{"formula": "CeYSc2O6", "sg": "P21/m", "xc": "r²SCAN+U", "unit-cell volume [Å³]": 254.2, "number of atoms in the cell": 20}